Simulation summary

SiP₂O₆F₂ in P3̄, no. 147
functional: rev-vdW-DF2
volume of the unit cell (11 atoms): 126.7 Å³

Fe₂CeP₂ in I4/mmm, no. 139
functional: MACE-MPA-0 (machine-learned potential)
volume of the unit cell: 147.5 Å³
number of atoms in the cell: 10

MoWS₄ in P6̄m2, no. 187
functional: r²SCAN+rVV10
volume of the unit cell: 108.7 Å³
number of formula units Z: 1

Sn₃SSe₃Te₂ in P3m1, no. 156
functional: r²SCAN+D3(BJ)
volume of the unit cell (9 atoms): 249.3 Å³

Cd₃Zr₃N in Fd3̄m, no. 227
functional: r²SCAN+rVV10
volume of the unit cell (112 atoms): 2036 Å³

Pb2BiSbS6 in C2/m
functional: RPBE
volume of the unit cell (Z = 2): 555.1 Å³

FeGa4 in Im-3m
functional: DFT (r2SCAN)
volume of the unit cell: 170.3 Å³
number of atoms in the cell: 10

PbHgSTe in R3m, no. 160
functional: DFT (PBEsol)
volume of the unit cell (hexagonal axes, Z = 3): 372.9 Å³

SnZr₄C₃ in P6₃/mmc, no. 194
functional: DFT (r2SCAN)
volume of the unit cell: 249.4 Å³
number of atoms in the cell: 16

Pt₂TiS₂Se₄ in P3m1, no. 156
functional: rVV10
volume of the unit cell: 192.8 Å³
number of atoms in the cell: 9
volume per atom: 21.42 Å³

CdNa₂S₂ in Pccn, no. 56
functional: DFT (r2SCAN)
volume of the unit cell: 483.0 Å³
number of formula units Z: 4
volume per atom: 24.15 Å³

TiAg₂F₈ in P1̄, no. 2
functional: r²SCAN+U
volume of the unit cell (Z = 1): 191.0 Å³

Li4SiGeS6 in Cm
functional: vdW-DF-cx
volume of the unit cell (24 atoms): 480.4 Å³

Y4In2O in P21/m
functional: DFT (r2SCAN)
volume of the unit cell: 370.3 Å³
number of formula units Z: 2

CoAgF₆ in P1̄, no. 2
functional: DFT (r2SCAN)
volume of the unit cell (8 atoms): 105.0 Å³

SnZnLi₂Se₄ in Pc, no. 7
functional: PBE0
volume of the unit cell (16 atoms): 399.0 Å³

BeCd2ZnS4 in R3m
functional: DFT (PBEsol)
volume of the unit cell (hexagonal axes): 492.7 Å³
number of formula units Z: 3
volume per atom: 20.53 Å³

SnGe₃O₈ in Immm, no. 71
functional: DFT (PBEsol)
volume of the unit cell: 243.2 Å³
number of formula units Z: 2
volume per atom: 10.13 Å³

TaMoS₄ in P6̄m2, no. 187
functional: r²SCAN+D3(BJ)
volume of the unit cell: 112.0 Å³
number of formula units Z: 1

PdCs₂As₂ in Cmcm, no. 63
functional: DFT (r2SCAN)
volume of the unit cell (20 atoms): 688.0 Å³

Al₃GaPSb₂As in Pm, no. 6
functional: DFT (r2SCAN)
volume of the unit cell: 201.8 Å³
number of formula units Z: 1

Ga₃Pt₂ in P3̄m1, no. 164
functional: PET-MAD-S 1.6 (machine-learned potential)
volume of the unit cell (Z = 1): 81.97 Å³

Bi₂PbBa₄ in I4̄2d, no. 122
functional: DFT (r2SCAN)
volume of the unit cell: 1232 Å³
number of formula units Z: 4
volume per atom: 44.00 Å³

AgScCa₂S₄ in P2/m, no. 10
functional: MACE-MPA-0 (machine-learned potential)
volume of the unit cell (Z = 1): 170.6 Å³

HfGeSi₂O₈ in P3m1, no. 156
functional: PET-OMat-S (machine-learned potential)
volume of the unit cell: 254.0 Å³
number of atoms in the cell: 12
volume per atom: 21.17 Å³

Zn₄MgSe₂Te₃ in I4̄m2, no. 119
functional: SevenNet-0 (machine-learned potential)
volume of the unit cell (20 atoms): 556.5 Å³

MgCN₂ in R3̄m, no. 166
functional: MACE-MPA-0 (machine-learned potential)
volume of the unit cell (hexagonal axes, Z = 3): 138.2 Å³
volume per atom: 11.52 Å³

brucite MgO₂H₂ in P3̄m1, no. 164
functional: DFT-LDA
volume of the unit cell: 36.95 Å³
number of atoms in the cell: 5

Sn₂Hf₅B₈ in P3̄m1, no. 164
functional: DFT (r2SCAN)
volume of the unit cell (15 atoms): 186.6 Å³

lonsdaleite Si
functional: modified Tersoff (force field)
volume of the unit cell: 80.21 Å³
number of atoms in the cell: 4
volume per atom: 20.05 Å³

PbSnTi₆ in Amm2, no. 38
functional: DFT (PBEsol)
volume of the unit cell (16 atoms): 282.0 Å³
volume per atom: 17.62 Å³

Hg4SSeTe2 in Amm2
functional: Stillinger-Weber (force field)
volume of the unit cell: 479.2 Å³
number of atoms in the cell: 16
volume per atom: 29.95 Å³